r2SCAN+rVV10 predicts that BaGd2Te4 (Pnma) (at 300 kelvin) has a cubic-to-harmonic force ratio in percent at classical thermal displacements of 20, a percent of heat-carrying phonon scattering due to four-phonon processes of 7 and a percentage of lattice thermal conductivity from wave-like tunnelling of 11.

r2SCAN gives CuO (P4_2/mmc) (at 300 kelvin) a cubic-to-harmonic force ratio in percent at classical thermal displacements of 18, a percent of heat-carrying phonon scattering due to four-phonon processes of 11 and a percentage of lattice thermal conductivity from wave-like tunnelling of 1.

r2SCAN+rVV10 predicts that Ba2MgSb2 (Ibam) (at 600 kelvin) has a cubic-to-harmonic force ratio in percent at classical thermal displacements of 28, a percent of heat-carrying phonon scattering due to four-phonon processes of 16 and a percentage of lattice thermal conductivity from wave-like tunnelling of 17.

r2SCAN+U gives FeGeF6 (P-1) (at 300 kelvin) a cubic-to-harmonic force ratio in percent at classical thermal displacements of 17, a percent of heat-carrying phonon scattering due to four-phonon processes of 15 and a percentage of lattice thermal conductivity from wave-like tunnelling of 8.